{"formula": "Ba2Se3S", "sg": "P1", "xc": "r²SCAN and r²SCAN+rVV10", "remark": "signs depend on the cell's orientation", "EO coefficient r62 [pm/V]": -0.18, "EO coefficient r33 [pm/V]": 0.14, "EO coefficient r41 [pm/V]": -0.13, "EO coefficient r52 [pm/V]": 0.09, "EO coefficient r43 [pm/V]": 0.08, "EO coefficient r32 [pm/V]": 0.00}
{"formula": "AgPd(BF4)F2", "sg": "P1", "xc": "r²SCAN", "remark": "signs depend on the cell's orientation", "EO coefficient r22 [pm/V]": -24.8, "EO coefficient r42 [pm/V]": 14.9, "EO coefficient r12 [pm/V]": -7.94, "EO coefficient r51 [pm/V]": 6.92, "EO coefficient r11 [pm/V]": 6.63, "EO coefficient r62 [pm/V]": 6.21}
{"formula": "Hg3BeS4", "sg": "I-42m", "xc": "r²SCAN", "remark": "signs depend on the cell's orientation", "EO coefficient r41 [pm/V]": 12.0, "EO coefficient r63 [pm/V]": 11.7}
{"formula": "Mg3CdO4", "sg": "Pmn21", "xc": "r²SCAN", "remark": "signs depend on the cell's orientation", "EO coefficient r33 [pm/V]": -3.53, "EO coefficient r13 [pm/V]": 1.24, "EO coefficient r23 [pm/V]": 1.23, "EO coefficient r42 [pm/V]": 1.08, "EO coefficient r51 [pm/V]": 1.01}
{"formula": "BaAlSi5O2N7", "sg": "P1", "xc": "r²SCAN", "remark": "signs depend on the cell's orientation", "EO coefficient r51 [pm/V]": 1.13, "EO coefficient r62 [pm/V]": 0.60, "EO coefficient r21 [pm/V]": 0.40, "EO coefficient r41 [pm/V]": 0.39, "EO coefficient r53 [pm/V]": 0.38, "EO coefficient r23 [pm/V]": 0.32}
{"formula": "CaHfGe2O7", "sg": "C2", "xc": "r²SCAN", "remark": "signs depend on the cell's orientation", "EO coefficient r63 [pm/V]": 0.28, "EO coefficient r12 [pm/V]": -0.09}
{"formula": "Au2In2Se3S", "sg": "C2", "xc": "r²SCAN and r²SCAN+rVV10", "remark": "signs depend on the cell's orientation", "EO coefficient r61 [pm/V]": -5.78, "EO coefficient r41 [pm/V]": 4.95, "EO coefficient r12 [pm/V]": -3.78, "EO coefficient r63 [pm/V]": 2.96, "EO coefficient r52 [pm/V]": 2.32, "EO coefficient r43 [pm/V]": 1.52}
{"formula": "W2MoTe6", "sg": "P3m1", "xc": "r²SCAN and r²SCAN+rVV10", "remark": "signs depend on the cell's orientation", "EO coefficient r33 [pm/V]": -0.36, "EO coefficient r22 [pm/V]": -0.07, "EO coefficient r51 [pm/V]": 0.04, "EO coefficient r13 [pm/V]": 0.02}
{"formula": "SiTe", "sg": "Cm", "xc": "r²SCAN and r²SCAN+rVV10", "remark": "signs depend on the cell's orientation", "EO coefficient r21 [pm/V]": -3.48, "EO coefficient r62 [pm/V]": -2.09, "EO coefficient r23 [pm/V]": 0.95, "EO coefficient r42 [pm/V]": -0.09}
{"formula": "MgHg2S3", "sg": "Imm2", "xc": "r²SCAN and r²SCAN+rVV10", "remark": "signs depend on the cell's orientation", "EO coefficient r51 [pm/V]": 10.8, "EO coefficient r13 [pm/V]": 8.78, "EO coefficient r42 [pm/V]": -7.94, "EO coefficient r23 [pm/V]": -7.00, "EO coefficient r33 [pm/V]": -0.10}
{"formula": "ZnP2", "sg": "Pna21", "xc": "r²SCAN", "remark": "signs depend on the cell's orientation", "EO coefficient r42 [pm/V]": 1.97, "EO coefficient r23 [pm/V]": 1.52, "EO coefficient r33 [pm/V]": 1.16, "EO coefficient r13 [pm/V]": -1.05, "EO coefficient r51 [pm/V]": -1.04}
{"formula": "BaAu2GeSeS3", "sg": "P1", "xc": "r²SCAN and r²SCAN+rVV10", "remark": "signs depend on the cell's orientation", "EO coefficient r63 [pm/V]": 0.47, "EO coefficient r51 [pm/V]": -0.40, "EO coefficient r52 [pm/V]": -0.39, "EO coefficient r13 [pm/V]": 0.28, "EO coefficient r11 [pm/V]": -0.26, "EO coefficient r41 [pm/V]": 0.23}